Calculations on zinc-blende AlAs (F-43m) with DFT-LDA yield a cell volume V of 179.1 Å³ and a number of atoms in the cell of 8.